compound; symmetry; theory; remark; result
monoclinic Ba5Pd2Au5; C2/m, monoclinic; DFT-r2SCAN; -; "cell volume V 726.0 Å³; number of formula units Z 2"
monoclinic P2H4Cl2; Cm, monoclinic; r2SCAN+D4; -; cell volume V (16 atoms) 279.7 Å³
orthorhombic Pd4Cu; Fmmm, orthorhombic; BEEF-vdW; -; "cell volume V (20 atoms) 302.2 Å³; volume per atom 15.11 Å³"
W3TiN4; P3m1; DFT-PBEsol; -; "cell volume V 92.83 Å³; number of atoms in the cell 8; volume per atom 11.60 Å³"
hexagonal Hf2ZrRuN4; P-6m2, hexagonal; PET-MAD-S 1.6 (machine-learned potential); -; "cell volume V 89.92 Å³; number of atoms in the cell 8"
monoclinic Ba3HfTi2P6; C2/m, monoclinic; PET-MAD-S 1.6 (machine-learned potential); -; cell volume V (Z = 2) 562.0 Å³
trigonal ordered InP0.5As0.5; P3m1, trigonal; DFT-r2SCAN; -; "cell volume V (8 atoms) 216.7 Å³; volume per atom 27.09 Å³"
orthorhombic BeZn3S2TeSe; Amm2, orthorhombic; DFT-PBEsol; -; "cell volume V (Z = 2) 329.7 Å³; volume per atom 20.61 Å³"
orthorhombic Fe3Rh2Pt3; Immm, orthorhombic; DFT-r2SCAN; -; cell volume V (Z = 2) 224.2 Å³
K2AgFeF6; Fm-3m; CHGNet 0.3.0 (machine-learned potential); not the ground state; cell volume V (Z = 4) 671.5 Å³
tetragonal Sc3Cd2In; P4/mmm, tetragonal; PET-OMat-S (machine-learned potential); -; "cell volume V 134.4 Å³; number of atoms in the cell 6"
orthorhombic BaY2NiO5; Immm, orthorhombic; r2SCAN+U; -; "cell volume V 246.6 Å³; number of atoms in the cell 18"
orthorhombic SrW3; Immm, orthorhombic; DFT-r2SCAN; -; "cell volume V 3433 Å³; number of formula units Z 36"
rhombohedral Ge3Sn6C; R3m, rhombohedral; DFT-HSE06; -; cell volume V (hexagonal axes, 30 atoms) 821.2 Å³
tetragonal BaSrHf2O6; P4/mmm, tetragonal; SevenNet-l3i5 (machine-learned potential); -; "cell volume V 145.2 Å³; number of atoms in the cell 10; volume per atom 14.52 Å³"
monoclinic Sc4TiN5; C2/m, monoclinic; DFT-r2SCAN; -; "cell volume V 218.0 Å³; number of atoms in the cell 20"
monoclinic W3Nb; P2/m, monoclinic; DFT-PBE; -; "cell volume V 65.93 Å³; number of formula units Z 1"
orthorhombic CaCd; Pnma, orthorhombic; DFT (LDA); doubtful: it relaxed to a cell whose proportions differ from the given one's by over 8%; cell volume V (Z = 4) 212.1 Å³
rhombohedral Cs3RbCaCr3Br6Cl6; R-3, rhombohedral; r2SCAN+rVV10; -; "cell volume V (hexagonal axes, Z = 3) 1721 Å³; volume per atom 28.68 Å³"
monoclinic Cu2PbSeS2; Cc, monoclinic; SOGGA; -; cell volume V (Z = 4) 512.2 Å³
triclinic Mg4Zr13O30; P-1, triclinic; DFT-r2SCAN; -; "cell volume V 550.8 Å³; number of formula units Z 1; volume per atom 11.72 Å³"
orthorhombic RbCN; Pmmn, orthorhombic; PET-OMat-S (machine-learned potential); -; cell volume V (6 atoms) 162.9 Å³
tetragonal Ba2CoAgN; P4/mmm, tetragonal; PET-OMat-S (machine-learned potential); -; "cell volume V (5 atoms) 122.5 Å³; volume per atom 24.50 Å³"
wurtzite zinc selenide; P63mc, hexagonal; DFT-PBEsol; -; "cell volume V 89.54 Å³; number of formula units Z 2"
tetragonal RbCd2AsS; I-4m2, tetragonal; DFT-PBE; -; cell volume V (Z = 2) 332.0 Å³
triclinic HgAuF4; P-1, triclinic; DFT-r2SCAN; -; "cell volume V 193.3 Å³; number of formula units Z 2"
orthorhombic SrBiSb; Cmcm, orthorhombic; r2SCAN+rVV10; -; "cell volume V 386.5 Å³; number of atoms in the cell 12; volume per atom 32.21 Å³"
monoclinic ordered ZnSe0.5Te0.5; Pm, monoclinic; Stillinger-Weber (force field); -; "cell volume V 102.5 Å³; number of atoms in the cell 4; volume per atom 25.63 Å³"
monoclinic RbFeSe2; C2/c, monoclinic; DFT-PBEsol; -; cell volume V (Z = 4) 443.8 Å³
tetragonal PbCuSF; P4/nmm, tetragonal; DFT-r2SCAN; -; cell volume V (Z = 2) 136.7 Å³
trigonal CrRhGa; P3m1, trigonal; MACE-MPA-0 (machine-learned potential); -; "cell volume V 83.28 Å³; number of formula units Z 2"
monoclinic Ge6Se5Te; C2/m, monoclinic; BEEF-vdW; -; "cell volume V 606.2 Å³; number of atoms in the cell 24"